Compound	Space group	Case	Method	Remark	Result
monoclinic ZrO2	P21/c, #14	pair made of Cl on the O site and the O self-interstitial	DFT-HSE06	-	metastable (+2/+1) defect level above the top of the valence band 0.63 eV; metastable (+2/+1) defect level below the bottom of the conduction band 4.57 eV
RbNTeO3F4	P-1, #2	-	HSE06, of the electrons alone, at long wavelengths	-	optical birefringence 0.110; optical refractive index 1.464
ScBN2	R3m	-	DFT-PBEsol	without LO-TO splitting	highest Γ-point phonon frequency 978 cm⁻¹
C9H13N5O3	P-1, #2	-	r2SCAN+rVV10 shifted to the HSE06 gap	-	refractive index n (λ → ∞) 1.72; electronic dielectric constant 2.96; index of refraction n for 589 nm light 1.76; static electronic birefringence 0.374; birefringence at a wavelength of 589 nm 0.425; Abbe value 25
cubic Na2S(111)/rhombohedral NaLuS2(10-14), coincidence cell 2	-	-	r2SCAN+rVV10	-	W_sep 0.463 J m-2; closest atomic contact across the interface 2.66 Å; interface dipole -1.51 eV
SrSnSiO5	C2/c	at 300 K	DFT-r2SCAN	-	median mean free path of heat carriers 7.0 nm; median group velocity of heat-carrying phonons 2.8 km s⁻¹; median phonon lifetime (heat-carrying modes) 2.6 ps
Zr2TiN2	C2/m, #12	-	DFT-r2SCAN	-	magnetization M 0.00 μB per atom
Pb2TeF2	I4/mmm, #139	-	r2SCANh	-	E_form -1.67 eV/atom
Sr2LaPt(101)	P4/nmm, #129	SrLa-terminated, with Pt beneath	DFT-r2SCAN	-	surface energy σ 0.64 J m-2
TiNbFe4	F-43m, #216	-	DFT-r2SCAN	-	ε2 at 3 eV excluding the intraband (Drude) term 20; ε2 at 5 eV excluding the intraband (Drude) term 8.3
CaPdGa2Si	Cmcm, #63	-	DFT-r2SCAN	metallic, and in good metals electrons carry most of the heat	bulk-to-shear modulus ratio 2.48; compressional wave velocity 4.86 km s⁻¹; transverse wave speed cT 2.49 km s⁻¹; average acoustic velocity 2.79 km s⁻¹; Debye temperature 314 K; minimum phonon thermal conductivity 0.78 W/(m K)
Li4Ni3Pd3Nb2O16	C2/m	-	r2SCAN+U	-	G-modulus 66 GPa; elastic modulus 171 GPa